DFT results

formula	space group	theory	nearest neighbours (Rh–Al) [Å]
Rh₂Al	Pnma	DFT-r2SCAN	2.51